Simulation summary

SnGeN2 (space group Ima2)
functional: PET-OMat-S (machine-learned potential)
volume of the conventional unit cell: 229.9 Å³
number of atoms in the cell: 16

SiP (space group R3m)
functional: r2SCAN+D3(BJ)
volume of the conventional unit cell (hexagonal axes, Z = 6): 243.8 Å³
volume per atom: 20.32 Å³

InScO2 (space group Ima2)
functional: HSE06
volume of the conventional unit cell: 272.3 Å³
number of atoms in the cell: 16
volume per atom: 17.02 Å³

In4As2NP (space group Cm)
functional: r2SCAN
volume of the conventional unit cell: 386.1 Å³
number of atoms in the cell: 16
volume per atom: 24.13 Å³

WAl4 (space group Cm)
functional: AM05
volume of the conventional unit cell: 472.5 Å³
number of formula units Z: 6

ferroelectric LiNbO3 (space group R3c)
functional: MACE-MPA-0 (machine-learned potential)
volume of the conventional unit cell (hexagonal axes): 335.5 Å³
number of atoms in the cell: 30

V2O3F3 (space group P1)
functional: r2SCAN+U
volume of the conventional unit cell (16 atoms): 200.5 Å³
volume per atom: 12.53 Å³

Cd2Zn2SeTe3 (space group Cm)
functional: AM05
volume of the conventional unit cell: 487.8 Å³
number of formula units Z: 2

Mn3FeSb4 (space group P-3m1)
functional: PBE
volume of the conventional unit cell (Z = 1): 153.7 Å³
volume per atom: 19.21 Å³

SrIn4 (space group I4/mmm)
functional: r2SCAN
volume of the conventional unit cell (10 atoms): 292.4 Å³
volume per atom: 29.24 Å³

C18H10Cl2O2Te2 (space group P-1)
functional: rVV10
volume of the conventional unit cell: 407.0 Å³
number of formula units Z: 1
volume per atom: 11.97 Å³

YbCoIn2 (space group Cmcm)
functional: MACE-MPA-0 (machine-learned potential)
volume of the conventional unit cell (16 atoms): 346.8 Å³

HfPt7 (space group Fm-3m)
functional: TM
volume of the conventional unit cell (Z = 4): 494.6 Å³
volume per atom: 15.46 Å³

B3 AlP
functional: PET-OMAD-S (machine-learned potential)
volume of the conventional unit cell: 163.7 Å³
number of atoms in the cell: 8
volume per atom: 20.47 Å³

MgZnAl4Se8 (space group R3m)
functional: r2SCAN
volume of the conventional unit cell (hexagonal axes): 920.1 Å³
number of atoms in the cell: 42
volume per atom: 21.91 Å³

Y2PtP2S (space group Pm)
functional: r2SCAN+rVV10
volume of the conventional unit cell: 1394 Å³
number of formula units Z: 12
volume per atom: 19.36 Å³

SrSnO3 (space group Cmcm)
functional: N12
volume of the conventional unit cell: 262.1 Å³
number of atoms in the cell: 20
volume per atom: 13.11 Å³

Zr4PtGe (space group I422)
functional: PBEsol
volume of the conventional unit cell (Z = 2): 235.0 Å³

Na4Cu3GaO8 (space group C2/m)
functional: r2SCAN+U
volume of the conventional unit cell (32 atoms): 348.5 Å³

Hg2Cd3Te5 (space group R3m)
functional: BLYP+D3(BJ)
volume of the conventional unit cell (hexagonal axes): 1052 Å³
number of atoms in the cell: 30
volume per atom: 35.05 Å³

Sr3Cu2WO9 (space group P-3m1)
functional: r2SCAN+U
volume of the conventional unit cell (Z = 1): 177.9 Å³
volume per atom: 11.86 Å³

Hf6NiAl2 (space group P-62m)
functional: BEEF-vdW
volume of the conventional unit cell (Z = 1): 176.8 Å³
volume per atom: 19.64 Å³

YPaO4 (space group R-3m)
functional: HSEsol
volume of the conventional unit cell (hexagonal axes, 36 atoms): 461.9 Å³
volume per atom: 12.83 Å³

GaAl2P2Sb (space group I-4m2)
functional: r2SCAN+SOC
volume of the conventional unit cell (12 atoms): 277.9 Å³

barite (BaSO4)
functional: PBEsol
volume of the conventional unit cell: 341.9 Å³
number of atoms in the cell: 24

Nb4VS4 (space group I4/m)
functional: r2SCAN
volume of the conventional unit cell (Z = 2): 300.2 Å³

MnOsSi4 (space group P4/mmm)
functional: PET-OMat-S (machine-learned potential)
volume of the conventional unit cell (6 atoms): 84.26 Å³
volume per atom: 14.04 Å³

vacancy-ordered double perovskite Rb2SnBr6 (space group Fm-3m)
functional: r2SCAN
volume of the conventional unit cell (Z = 4): 1246 Å³

Al2InGaP4 (space group P-42m)
functional: GFN1-xTB (tight binding)
volume of the conventional unit cell: 181.5 Å³
number of atoms in the cell: 8

Co6CuSn4 (space group R-3m)
functional: PBE
volume of the conventional unit cell (hexagonal axes, Z = 3): 493.0 Å³
volume per atom: 14.94 Å³

GeSi2O6 (space group C222)
functional: revPBE
volume of the conventional unit cell: 270.6 Å³
number of atoms in the cell: 18

ZrSn3Te8 (space group R-3m)
functional: r2SCAN
volume of the conventional unit cell (hexagonal axes): 1212 Å³
number of formula units Z: 3